Computed values

cubic Sr3BaS4 [Pm-3m] by rev-vdW-DF2 → conventional cell volume 233.9 Å³, number of formula units Z 1
Li3UO4 [I4/mmm] by DFT (r2SCAN) → unit cell volume (16 atoms) 166.0 Å³
monoclinic Fr2Ag5AuS4 [C2/m] by BEEF-vdW → cell volume (24 atoms) 839.1 Å³
orthorhombic BiSb3S6 [Pmc2_1] by r²SCAN+rVV10 → unit-cell volume (20 atoms) 494.4 Å³
rhombohedral BaHfS2 [R3m] by MACE-MPA-0 (machine-learned potential) → volume of the unit cell (hexagonal axes) 369.1 Å³, number of formula units Z 3
triclinic C6H4F4Br2Bi2 [P-1] by DFT (LDA) → unit cell volume (18 atoms) 284.8 Å³, volume per atom 15.82 Å³
cubic NaLaRuH6 [F-43m] by DFT (r2SCAN) → conventional cell volume (Z = 4) 387.7 Å³, volume per atom 10.77 Å³
monoclinic SnGeTe2 [Cm] by DFT (PBEsol) → unit cell volume 226.9 Å³, number of atoms in the cell 8
tetragonal Nb2Pt [P4/nmm] by HISS → volume of the conventional unit cell (Z = 2) 101.9 Å³
CuFeO2 [Pna21] by r²SCAN+rVV10 → unit-cell volume 182.2 Å³, number of formula units Z 4
hexagonal TaNb3N4 [P-6m2] by DFT (PBE) → unit-cell volume 87.48 Å³, number of formula units Z 1
cubic Cd4TeS3 [P-43m] by DFT (PBEsol) → volume of the unit cell 215.8 Å³, number of formula units Z 1, volume per atom 26.97 Å³
monoclinic Ti2MoGeSi5 [C2] by r²SCAN+SOC → unit cell volume (18 atoms) 251.9 Å³
monoclinic Sc4PAsBi2 [P2/m] by DFT (LDA) → cell volume V 173.1 Å³, number of atoms in the cell 8
hcp Ni [P63/mmc] by ADP (force field) → volume of the unit cell 21.90 Å³, number of atoms in the cell 2
tetragonal IrPd3Zn4 [P4/mmm] by DFT (r2SCAN) → cell volume V (Z = 1) 110.9 Å³
Ca3Mg4 [I4/mmm] by DFT (r2SCAN) → cell volume V (14 atoms) 423.1 Å³
D019 MoIr3 by hybrid DFT (HSE06) → unit cell volume 113.1 Å³, number of atoms in the cell 8
wurtzite ZnSe [P63mc] by Stillinger-Weber (force field) → unit cell volume (Z = 2) 91.09 Å³
tetragonal KLaNb2O6 [P4/mmm] by DFT (r2SCAN) → unit cell volume 131.2 Å³, number of formula units Z 1
rhombohedral WAg5 [R32] by hybrid DFT (HSE06) → cell volume (hexagonal axes, Z = 3) 306.6 Å³
orthorhombic LaGdUO6 [Imm2] by DFT (r2SCAN) → unit cell volume 243.2 Å³, number of atoms in the cell 18, volume per atom 13.51 Å³
tetragonal CuSnO2 [P4/nmm] by rVV10 → unit cell volume (8 atoms) 121.9 Å³, volume per atom 15.24 Å³
orthorhombic Li3VS4 [Pmn2_1] by DFT (r2SCAN) → unit-cell volume 339.0 Å³, number of formula units Z 2
tetragonal InBi (indium bismuthide) [I4/m] by DFT (r2SCAN) → unit cell volume 487.1 Å³, number of formula units Z 8, volume per atom 30.44 Å³
WAlS3O [P-1] by DFT (r2SCAN) → conventional cell volume (12 atoms) 214.5 Å³, volume per atom 17.88 Å³
Cd4SSe2Te [R3m] by PET-OMAD-S (machine-learned potential) → cell volume (hexagonal axes) 546.2 Å³, number of atoms in the cell 24
monoclinic Ni4Sb [C2/c] by DFT (r2SCAN) → unit cell volume 242.6 Å³, number of formula units Z 4
monoclinic ZnCoO3 [C2/c] by r²SCAN+U → cell volume 399.6 Å³, number of atoms in the cell 40
rhombohedral KCN (potassium cyanide) [R3m] by DFT (LDA) → unit-cell volume (hexagonal axes, 9 atoms) 154.3 Å³
orthorhombic EuAl2S4 (europium thioaluminate) [Cccm] by DFT (r2SCAN) → cell volume 644.6 Å³, number of atoms in the cell 28
cubic FeAl12 [Im-3] by SevenNet-l3i5 (machine-learned potential) → unit cell volume 415.0 Å³, number of formula units Z 2